| Crystal | Symmetry | Method | Result |
|---|---|---|---|
| CoCu intermetallic | No. 12 | PBEsol | cell volume (8 atoms) 87.57 Å³ |
| rhombohedral aluminum fluoride | - | PET-MAD-S 1.6 (machine-learned potential) | unit-cell volume (hexagonal axes) 257.2 Å³; number of atoms in the cell 24 |
| GeRuSi | No. 62 | PET-OMat-S (machine-learned potential) | cell volume 180.5 Å³; number of formula units Z 4; volume per atom 15.04 Å³ |
| InGeP | No. 186 | r2SCAN | unit-cell volume (Z = 2) 133.4 Å³; volume per atom 22.24 Å³ |
| Mn$_2$FePd$_9$ intermetallic | No. 164 | PBEsol | volume of the conventional unit cell 170.3 Å³; number of formula units Z 1 |
| Pd$_2$Au$_8$Al intermetallic | No. 12 | PBEsol | conventional cell volume 358.1 Å³; number of atoms in the cell 22 |
| rhodium palladium hydride Rh$_2$PdH$_2$ | No. 119 | r2SCAN | unit cell volume 100.5 Å³; number of atoms in the cell 10 |
| LaScO$_3$ (lanthanum scandate) | No. 156 | SevenNet-0 (machine-learned potential) | cell volume V (Z = 1) 71.29 Å³ |
| MgAg2GeS4 | I-42m | TM | volume of the unit cell 352.6 Å³; number of atoms in the cell 16 |
| lanthanum scandium hafnium oxide LaScHfO$_5$ | No. 19 | r2SCAN | cell volume V (Z = 4) 453.4 Å³ |
| Mg2Y3In | P4/mmm | r2SCAN+D3(BJ)-ATM | unit cell volume (6 atoms) 160.9 Å³ |
| tetragonal lead titanate | No. 99 | SCAN | unit cell volume (Z = 1) 63.10 Å³ |
| GeSb$_2$Te$_4$ (GST124) | No. 166 | PET-MAD-S 1.6 (machine-learned potential) | unit cell volume (hexagonal axes) 628.3 Å³; number of atoms in the cell 21; volume per atom 29.92 Å³ |
| ordered Mg$_{0.25}$Zn$_{0.75}$S | No. 139 | r2SCAN | conventional cell volume 265.3 Å³; number of atoms in the cell 16; volume per atom 16.58 Å³ |
| SnGe3Si8 | P3m1 | HISS+SOC | unit cell volume (12 atoms) 258.4 Å³ |
| C$_{16}$H$_{11}$BrO | No. 1 | r2SCAN+D3(BJ) | volume of the unit cell 296.4 Å³; number of atoms in the cell 29 |